Simulation summary

Al7In [Fm-3m] by SOGGA => lowest zone-center optical phonon frequency (negative if imaginary) 75.47 cm^-1
CdSiPBi [I2_12_12_1] by MACE-MPA-0 (machine-learned potential) (remark: doubtful: it relaxed to a cell whose proportions differ from the given one's by over 8%) => lowest zone-center optical phonon frequency (negative if imaginary) 36.68 cm^-1
GaAlNP [Pmc2_1] by PET-MAD-S 1.6 (machine-learned potential) => lowest zone-center optical phonon frequency (negative if imaginary) 110.7 cm^-1
PtCuGa [P63/mmc] by MACE-MPA-0 (machine-learned potential) => lowest zone-center optical phonon frequency (negative if imaginary) 34.80 cm^-1
MoSi2-type Ti2Pd [I4/mmm], -2.25% uniaxial strain along [100] by rev-vdW-DF2 => lowest zone-center optical phonon frequency (negative if imaginary) 155.7 cm^-1
SrMgHfPt2 [I-4m2] by PBEsol => lowest zone-center optical phonon frequency (negative if imaginary) 93.42 cm^-1, ρab (phonon-limited, 300 K) 27.46 μΩ·cm, 300 K lattice-scattering resistivity along c 39.06 μΩ·cm, EPC constant λ 0.311, electronic MFP λe (T = 300 K) 6.304 nm
Cu2Ga2SO3 [Cm] by SevenNet-0 (machine-learned potential) => lowest zone-center optical phonon frequency (negative if imaginary) 73.28 cm^-1